Calculated properties

HSE06 predicts that alpha-anhydrous magnesium chloride has an electronic permittivity of 2.75, a refractive index of 1.66, a birefringence of 0.069, a reflectance below the gap of 0.061 and an electronic polarisability of 5.84 Å³ per formula unit. When it is measured, the refractive index is 1.675 (at 589 nm).